First-principles data

Calculations on C16H13ClO3S (No. 2) with r2SCAN+rVV10 yield a Cl quadrupolar coupling constant CQ (absolute value) of 69.3 MHz and a highest ν_NQR(Cl) of 34.7 MHz.
Calculations on InVF6 (No. 163) with r2SCAN+U yield a V quadrupolar coupling constant CQ (absolute value) of 10.2 MHz, a highest ν_NQR(V) of 2.19 MHz, a principal EFG component Vzz at the F site of 10.8 ×10²¹ V/m² and a ηQ(F) of 0.16.
With r2SCAN, we obtain for MoMn4Zn (No. 216) a Mn quadrupolar coupling constant CQ (absolute value) of 28.8 MHz, a highest ν_NQR(Mn) of 7.94 MHz, a principal EFG component Vzz at the Zn site of -0.48 ×10²¹ V/m², a ηQ(Zn) of 0.00, a Zn quadrupolar coupling constant CQ (absolute value) of 1.42 MHz and a highest ν_NQR(Zn) of 0.427 MHz.
With r2SCAN+U, we obtain for CuMg2(PO4)2 (No. 2) a Mg quadrupolar coupling constant CQ (absolute value) of 5.42 MHz, a highest ν_NQR(Mg) of 1.61 MHz, a principal EFG component Vzz at the P site of -2.14 ×10²¹ V/m² and a ηQ(P) of 0.39.
Calculations on Sr2CaZn6 (No. 191) with r2SCAN yield a Ca quadrupolar coupling constant CQ (absolute value) of 0.405 MHz, a highest ν_NQR(Ca) of 0.087 MHz, a principal EFG component Vzz at the Zn site of 6.79 ×10²¹ V/m², a ηQ(Zn) of 0.09, a Zn quadrupolar coupling constant CQ (absolute value) of 20.0 MHz and a highest ν_NQR(Zn) of 6.00 MHz.
Calculations on Zr3CuAl3Ge2 (No. 189) with r2SCAN yield a Cu quadrupolar coupling constant CQ (absolute value) of 10.9 MHz, a highest ν_NQR(Cu) of 5.46 MHz, a principal EFG component Vzz at the Al site of 1.22 ×10²¹ V/m², a ηQ(Al) of 0.99, an Al quadrupolar coupling constant CQ (absolute value) of 4.33 MHz and a highest ν_NQR(Al) of 1.15 MHz.
Calculations on MgRh3Al2 (No. 123) with r2SCAN yield an Al quadrupolar coupling constant CQ (absolute value) of 0.568 MHz and a highest ν_NQR(Al) of 0.170 MHz.
Calculations on Sr2MgPt3As4 (No. 115) with r2SCAN yield a Mg quadrupolar coupling constant CQ (absolute value) of 0.311 MHz and a highest ν_NQR(Mg) of 0.093 MHz.
Calculations on La2HfZrPt2 (No. 72) with r2SCAN yield a Hf quadrupolar coupling constant CQ (absolute value) of 930 MHz, a highest ν_NQR(Hf) of 199 MHz, a principal EFG component Vzz at the Zr site of 5.61 ×10²¹ V/m², a ηQ(Zr) of 0.14, a Zr quadrupolar coupling constant CQ (absolute value) of 23.9 MHz and a highest ν_NQR(Zr) of 7.14 MHz.
With r2SCAN, we obtain for SrHfN2 (I-42d) a Hf quadrupolar coupling constant CQ (absolute value) of 1525 MHz, a highest ν_NQR(Hf) of 327 MHz, a principal EFG component Vzz at the N site of 2.30 ×10²¹ V/m², a ηQ(N) of 0.83, a N quadrupolar coupling constant CQ (absolute value) of 1.14 MHz and a highest ν_NQR(N) of 1.09 MHz.
Calculations on RbCuAuCl6 (P1) with r2SCAN+U+rVV10 yield a Cu quadrupolar coupling constant CQ (absolute value) of 59.6 MHz and a highest ν_NQR(Cu) of 30.0 MHz.
With r2SCAN+rVV10, we obtain for InBr (No. 141) a Br quadrupolar coupling constant CQ (absolute value) of 3.79 MHz and a highest ν_NQR(Br) of 1.94 MHz.
Calculations on Pd2Pt8Ga (C2/m) with r2SCAN yield a Ga quadrupolar coupling constant CQ (absolute value) of 9.14 MHz and a highest ν_NQR(Ga) of 4.65 MHz.
With r2SCAN, we obtain for V3MoRu2 (No. 123) a Ru quadrupolar coupling constant CQ (absolute value) of 31.9 MHz and a highest ν_NQR(Ru) of 9.56 MHz.
Calculations on Cu2ZnF6 (No. 58) with r2SCAN+U yield a Zn quadrupolar coupling constant CQ (absolute value) of 12.5 MHz and a highest ν_NQR(Zn) of 3.76 MHz.
Calculations on La2HfCo (No. 62) with r2SCAN yield a Hf quadrupolar coupling constant CQ (absolute value) of 1565 MHz, a highest ν_NQR(Hf) of 333 MHz, a principal EFG component Vzz at the Co site of -8.33 ×10²¹ V/m², a ηQ(Co) of 0.33, a Co quadrupolar coupling constant CQ (absolute value) of 84.6 MHz and a highest ν_NQR(Co) of 17.9 MHz.